We ran DFT-r2SCAN on cubic ScMoFe₄ (No. 216) and found that its enthalpy of formation is 0.1 eV atom⁻¹.
When orthorhombic Ta₂SnTe₄ (No. 44) is calculated with DFT-PBEsol, the enthalpy of formation is -0.3 eV atom⁻¹.
We ran DFT-r2SCAN on tetragonal LiTh₂Ir₄Si₃ (No. 115) and found that its enthalpy of formation is -1.1 eV atom⁻¹.
When Sn2TeBr2 (R-3m) is calculated with r²SCAN+rVV10, the enthalpy of formation is -0.6 eV atom⁻¹.